Simulation summary

NbPt12Zn3 (P4/mmm, no. 123) by r²SCAN → 4d-projected local density of states at the Fermi level per eV per niobium atom 0.36, 5d-projected local density of states at the Fermi level per eV per platinum atom 0.77, 3d-projected local density of states at the Fermi level per eV per zinc atom 0.013
MoV15 (Cmmm, no. 65) by r²SCAN → 3d-projected local density of states at the Fermi level per eV per vanadium atom 1.33, 4d-projected local density of states at the Fermi level per eV per molybdenum atom 0.44
La2YMgCo (P4/mmm) by r²SCAN → 5d-projected local density of states at the Fermi level per eV per lanthanum atom 1.55, 4f-projected local density of states at the Fermi level per eV per lanthanum atom 0.20, 4d-projected local density of states at the Fermi level per eV per yttrium atom 1.67, 3d-projected local density of states at the Fermi level per eV per cobalt atom 0.36
AlAu5Ga (Imma, no. 74) by r²SCAN → 5d-projected local density of states at the Fermi level per eV per gold atom 0.10, 4s-projected local density of states at the Fermi level per eV per gallium atom 0.11, 4p-projected local density of states at the Fermi level per eV per gallium atom 0.45, 3p-projected local density of states at the Fermi level per eV per aluminum atom 0.37